crystal	space group	functional	remark	energy of the lowest plasmon for the best-conducting or the mean polarisation [eV]
Nd2ZnSi3	P6/mmm	r²SCAN, for the best-conducting or the mean polarisation	above a zero of ε1 at 1.15 eV that is too damped to count	14.89
Sc3Tc	P63/mmc	r²SCAN, for the best-conducting or the mean polarisation	above a zero of ε1 at 0.41 eV that is too damped to count	9.56